Simulation summary

AgBiOSe (space group P4/nmm), (101) surface, 7.3 Å film; HSE06; surface ionization energy: 5.3 eV
NiZnAgF6 (space group C2/c), (010) surface plane, Zn-terminated, with 2 F and NiF2 beneath, from the bulk band edges; r2SCAN+U; surface ionization energy: 7.1 eV